We ran r2SCAN meta-GGA on Be2RbF5 (space group C2, monoclinic) ([010], [100] shear strain component = +1.5%) and found that its mean nearest-neighbour distance is 1.682 Å, its minimum first-shell coordination distance d_min of F is 1.488 Å and its longest F bond length in the first coordination shell is 1.578 Å.

We ran r2SCAN meta-GGA on the (101) GaZnHf4 surface (space group P4/mcc, tetragonal) (thickness t = 8.1 Å) and found that its mean nearest-neighbour distance is 2.734 Å, its extent of the slab's atomic coordinates along the surface normal is 6.577 Å and its minimum interatomic distance is 2.519 Å.

We ran r2SCAN meta-GGA on AgBS2 (space group I-42d, tetragonal) (-3% biaxial strain parallel to (001), zero out-of-plane strain) and found that its mean nearest-neighbour distance is 2.056 Å, its minimum first-shell coordination distance d_min of B is 1.916 Å and its longest B bond length in the first coordination shell is 1.916 Å.

We ran r2SCAN+rVV10 on a 2D sheet of BiAsSe3 (space group R3m, rhombohedral) (2L) and found that its mean nearest-neighbour distance is 2.760 Å, its out-of-plane distance between the outermost atoms is 16.34 Å and its average layer-to-layer distance is 9.594 Å.

When GaMoSb (space group I4mm, tetragonal) (at the lattice parameters of MoAlSb) is calculated with r2SCAN meta-GGA, the mean nearest-neighbour distance is 2.761 Å and the average distance from the Ga site to its 10 nearest neighbors is 2.839 Å.

When the (100) MoHf4Ge3 surface (space group I4/mcm, tetragonal) (thickness t = 10.4 Å) is calculated with r2SCAN meta-GGA, the mean nearest-neighbour distance is 2.702 Å, the extent of the slab's atomic coordinates along the surface normal is 9.616 Å and the minimum interatomic distance is 2.636 Å.

We ran r2SCAN meta-GGA on the (10-10) surface of Rh2Pt7 (space group P-31m) (12.4 Å film) and found that its mean nearest-neighbour distance is 2.669 Å, its extent of the slab's atomic coordinates along the surface normal is 10.82 Å and its minimum interatomic distance is 2.569 Å.

When the (110) surface of Cs2Ni3Te4 (space group Fmmm) (5.7 Å film) is calculated with r2SCAN meta-GGA, the mean nearest-neighbour distance is 2.719 Å, the extent of the slab's atomic coordinates along the surface normal is 4.336 Å and the minimum interatomic distance is 2.317 Å.

When ZnTe (space group P6_422, hexagonal) (+2.25% uniaxial deformation along [0001], cell otherwise fixed) is calculated with HSE06 hybrid DFT, the mean nearest-neighbour distance is 2.720 Å, the minimum first-shell coordination distance d_min of Zn is 2.720 Å and the longest Zn bond length in the first coordination shell is 2.720 Å.

We ran HSE06+D3 on RhTeCl (space group C2/m, monoclinic) ([001], [010] shear strain component = +3.6%) and found that its mean nearest-neighbour distance is 2.515 Å, its minimum first-shell coordination distance d_min of Cl is 2.501 Å and its longest Cl bond length in the first coordination shell is 2.542 Å.

We ran DFT (PBEsol) on Sn2GaAlBa (space group I-4m2, tetragonal) (at the lattice parameters of BaMgGaSn2) and found that its mean nearest-neighbour distance is 2.988 Å and its average distance from the Al site to its 4 nearest neighbors is 2.817 Å.

We ran DFT (PBEsol) on the (010) surface of Ba2AuCu (space group Amm2) (4.5 Å film) and found that its mean nearest-neighbour distance is 2.920 Å, its extent of the slab's atomic coordinates along the surface normal is 3.120 Å and its minimum interatomic distance is 2.650 Å.

When the (001) SnS surface (space group P2_12_12_1, orthorhombic) (thickness t = 19.4 Å) is calculated with DFT (PBEsol), the mean nearest-neighbour distance is 2.612 Å, the extent of the slab's atomic coordinates along the surface normal is 16.91 Å and the minimum interatomic distance is 2.553 Å.

We ran HSE06 hybrid DFT on B4PAsSb2 (space group R3m, rhombohedral) (+1% uniaxial deformation along [11-20], cell otherwise fixed) and found that its mean nearest-neighbour distance is 2.074 Å, its minimum first-shell coordination distance d_min of Sb is 2.186 Å and its longest Sb bond length in the first coordination shell is 2.281 Å.

When the (001) surface of Ca2ScO3 (space group Immm) (19.7 Å film) is calculated with r2SCAN meta-GGA, the mean nearest-neighbour distance is 2.259 Å, the extent of the slab's atomic coordinates along the surface normal is 18.59 Å and the minimum interatomic distance is 2.028 Å.

We ran r2SCAN meta-GGA on the (110) Al3AuRu2 surface (space group P4/mmm, tetragonal) (thickness t = 6.5 Å) and found that its mean nearest-neighbour distance is 2.559 Å, its extent of the slab's atomic coordinates along the surface normal is 4.582 Å and its minimum interatomic distance is 2.491 Å.

When SnNi4Y (space group Cmmm, orthorhombic) (at the lattice parameters of YNi4Ge) is calculated with r2SCAN meta-GGA, the mean nearest-neighbour distance is 2.446 Å and the average distance from the Sn site to its 8 nearest neighbors is 2.463 Å.

We ran r2SCAN meta-GGA on the (100) Ni4Ta3 surface (space group I4/mmm, tetragonal) (thickness t = 7.8 Å) and found that its mean nearest-neighbour distance is 2.495 Å, its extent of the slab's atomic coordinates along the surface normal is 6.136 Å and its minimum interatomic distance is 2.447 Å.

We ran r2SCAN meta-GGA on AuPd3In2 (space group Amm2) (on the lattice of AuAg3In2) and found that its mean nearest-neighbour distance is 2.840 Å and its average distance from the Pd site to its 12 nearest neighbors is 2.997 Å.

We ran r2SCAN meta-GGA on Zn2MgSeTe2 (space group Imm2, orthorhombic) ([100], [010] shear strain component = +6.75%) and found that its mean nearest-neighbour distance is 2.547 Å, its minimum first-shell coordination distance d_min of Zn is 2.473 Å and its longest Zn bond length in the first coordination shell is 2.652 Å.

We ran r2SCAN meta-GGA on AlAgCs2Cl6 (space group Fm-3m, cubic) (at the lattice parameters of Cs2KAlCl6) and found that its mean nearest-neighbour distance is 2.720 Å and its average distance from the Ag site to its 6 nearest neighbors is 2.934 Å.

When the (100) BiIn surface (space group P4/nmm, tetragonal) (thickness t = 12.2 Å) is calculated with DFT (PBEsol), the mean nearest-neighbour distance is 3.120 Å, the extent of the slab's atomic coordinates along the surface normal is 9.678 Å and the minimum interatomic distance is 3.086 Å.

We ran r2SCAN meta-GGA on the (010) Zn2HgS3 surface (space group Fdd2, orthorhombic) (thickness t = 17.6 Å) and found that its mean nearest-neighbour distance is 2.342 Å, its extent of the slab's atomic coordinates along the surface normal is 16.00 Å and its minimum interatomic distance is 2.245 Å.

When thortveitite-type In2Ge2O7 ([100], [010] shear strain component = +3.6%) is calculated with HSE06 hybrid DFT, the mean nearest-neighbour distance is 1.809 Å, the minimum first-shell coordination distance d_min of Ge is 1.723 Å and the longest Ge bond length in the first coordination shell is 1.754 Å.